DFT results

According to r²SCAN+rVV10, monoclinic Rb2K3BaBr6 (C2/m) has a plasma energy of 1.76 eV, an rms electron group velocity at E_F of 3.95 ×10⁵ m/s, a bulk resistivity × electron mean free path of 70.9 ×10⁻¹⁶ Ω m², a lowest plasma frequency ω_p of 1.19 eV, a highest plasma frequency ω_p in any direction of 2.45 eV and a resistivity–mean free path product along the best axis of 38.9 ×10⁻¹⁶ Ω m².
At the r2SCAN level, orthorhombic Ba3Ge2Bi (Pmc21) shows a plasma energy of 2.03 eV, an rms electron group velocity at E_F of 3.54 ×10⁵ m/s, a bulk resistivity × electron mean free path of 53.1 ×10⁻¹⁶ Ω m², a lowest plasma frequency ω_p of 0.17 eV, a highest plasma frequency ω_p in any direction of 3.25 eV and a resistivity–mean free path product along the best axis of 23.0 ×10⁻¹⁶ Ω m².